First-principles data

Calculations on ordered Na0.5Li1.5CeSe3 (space group C2/m) with r2SCAN shifted to the HSE06 gap yield a calculated onset above band gap of 0.10 eV, an onset of direct absorption at 10 per μm of 1.88 eV, a direct absorption at 589 nm of 16 per μm and an efficiency of an ideal solar cell 0.5 μm thick by direct absorption of 29.1 %.